Within r2SCAN, SrYBO4 (P21/m) is found to have an electron effective mass m_n* (density of states) of 1.9 m_e, a N_C (300 K) of 6.7e+19 cm⁻³, a splitting between the lowest and second-lowest conduction bands of 1.25 eV, an effective mass of holes of 2.3 m_e, a m_h* (DOS) of 5.0 m_e and a valence band effective density of states N_v at 300 K of 2.8e+20 cm⁻³.
Nb4Co3Ir (I4/mmm) was studied in HSE12s, where its theoretical band-gap energy equals 0.00 eV.